Calculated properties

At the vdW-DF level, CrMo2Pt6Zn3 intermetallic in Cmmm, No. 65 (remark: not the ground state) shows a net moment of 3.23 μB/formula unit.

According to r2SCAN, DyFe3Co2 intermetallic in P6/mmm, No. 191 (remark: 4f moments left out) has a net magnetic moment of 10.82 μB per formula unit.

According to r2SCAN, the lithium copper germanide LiCu2Ge in Fm-3m, No. 225 has a total magnetic moment per formula unit of 0.00 μB.

At the r2SCAN+rVV10 level, lithium dihydrogen arsenate in Ama2, No. 40 shows a total spin moment of 0.00 μB/formula unit.

According to r2SCAN, C14 Laves phase NbFe2 has a magnetic moment of 4.28 μB per formula unit.

According to r2SCAN+rVV10, the gadolinium palladium gold selenide Gd2PdAuSe5 in P-4m2, No. 115 (remark: the magnetic order is undecided) has a net magnetic moment of 0.00 μB per formula unit.

At the PBEsol level, Al2MnNi intermetallic in P4/mmm, No. 123 shows a magnetic moment of 2.12 μB/formula unit.

According to r2SCAN, the calcium thorium plutonium nitride Ca2ThPuN4 in P2/m, No. 10 has a net magnetic moment of 0.00 μB per formula unit.

According to PBEsol, TiMn2Ga5 intermetallic in I4/mmm, No. 139 has a magnetic moment of 4.70 μB/formula unit.

At the PBEsol level, Fe5Pt3 intermetallic in I-4m2, No. 119 (remark: another spin order may be lower) shows a total magnetic moment of 14.75 μB per formula unit.

According to PBE+U, K5Mn2FeO6 in I-42d (remark: another spin order may be lower) has a net magnetic moment of 5.00 μB/formula unit.

At the r2SCAN level, the francium potassium gold fluoride Fr2KAuF6 in Fm-3m, No. 225 shows a total spin moment of 0.00 μB/formula unit.

According to vdW-DF-C09, Sr2CuMnO3Se in P4/nmm (remark: another spin order may be lower) has a magnetic moment per formula unit of 4.04 μB.

According to PBEsol, the hafnium lead boride Hf3Pb2B4 in P-6m2, No. 187 has a total spin moment of 0.00 μB per formula unit.

According to r2SCAN, Mn3Ni2PtSb3 in P3m1 has a net moment per formula unit of 12.34 μB.

According to PBE, thallium indium disulfide-III in P6_3/mmc, No. 194 has a net moment of 0.00 μB/formula unit.

According to r2SCAN+D4, the mercury niobium vanadium oxide HgNbVO6 in Cm, No. 8 has a total magnetic moment per formula unit of 0.00 μB.

At the r2SCAN level, Ca3SnS4 in Pmn21 shows a magnetic moment per formula unit of 0.00 μB.

At the r2SCAN level, the bismuth magnesium zirconium oxide BiMg16Zr7O32 in P2/m, No. 10 shows a net magnetic moment of 0.00 μB per formula unit.

At the vdW-DF-cx level, the iron tin silicide Fe5Sn2Si in Cmmm, No. 65 (remark: not the ground state) shows a total magnetic moment per formula unit of 1.60 μ_B.

At the PBEsol level, Mn2NiZn intermetallic in P4/mmm, No. 123 (remark: another spin order may be lower) shows a magnetic moment of 7.16 μB/formula unit.

At the r2SCAN+rVV10 level, cubic antiperovskite La3AlN shows a net magnetic moment of 0.00 μB/formula unit.

According to PBE, the cesium chromium selenide Cs2CrSe2 in Cmcm, No. 63 has a total magnetic moment per formula unit of 0.00 μ_B.

According to r2SCAN, SrSi4O9 in Ima2, No. 46 has a magnetic moment of 0.00 μB per formula unit.